Computed values

Q: What does PBEsol+D3 give for MgCd2Se2Te (Imm2, #44)?
A: The cell volume is 342.7 Å³ and the number of formula units Z is 2.

Task: estimate the HSE06 result for SnPbCs2I6 (R3, #146).
Answer: cell volume (hexagonal axes, 30 atoms) 1635 Å³ and volume per atom 54.50 Å³

Task: estimate the r2SCAN+rVV10 result for Cu8Cd4Sn3TaTe8Se8 (Imm2).
Answer: cell volume 1706 Å³ and number of atoms in the cell 64

Q: What does r2SCAN give for hcp magnesium?
A: The cell volume is 45.17 Å³, the number of atoms in the cell is 2 and the volume per atom is 22.59 Å³.

Task: estimate the r2SCAN result for Ga3In3Sb2As4 (Cm, #8).
Answer: cell volume (Z = 2) 663.6 Å³

Q: What does r2SCAN give for VNiSe2 (P2/c, #13)?
A: The cell volume is 138.2 Å³ and the number of formula units Z is 2.

Q: What does r2SCAN give for indium nitride?
A: The cell volume (4 atoms) is 62.36 Å³.

Q: What does LDA give for AsSb3Se3Te3 (Pm, #6)?
A: The cell volume (Z = 1) is 276.3 Å³.

Q: What does EAM (force field) give for CuNi3Ti2 (P-3m1, #164)?
A: The cell volume (Z = 1) is 80.65 Å³.

Q: What does r2SCAN+rVV10 give for BaAg2SiTe2S2 (C2)?
A: The cell volume is 429.9 Å³ and the number of atoms in the cell is 16.

Q: What does HSE06+D3 give for ScGeTe4 (P-1, #2)?
A: The cell volume (12 atoms) is 353.9 Å³ and the volume per atom is 29.49 Å³.

Q: What does r2SCAN give for NiHfH3 (R-3c, #167)?
A: The cell volume (hexagonal axes, Z = 6) is 225.9 Å³.

Task: estimate the PBEsol result for PtZn3Ti8 (C2/m, #12).
Answer: cell volume 375.5 Å³ and number of atoms in the cell 24

Q: What does r2SCAN+rVV10 give for MgO (Fm-3m)?
A: The cell volume is 73.84 Å³ and the number of formula units Z is 4.

Task: estimate the r2SCAN+rVV10 result for Sr2Lu3As3 (I4/mmm).
Answer: cell volume (16 atoms) 479.7 Å³

Q: What does vdW-DF2 give for Cu2Sc (I4/mmm, #139)?
A: The cell volume (6 atoms) is 98.58 Å³.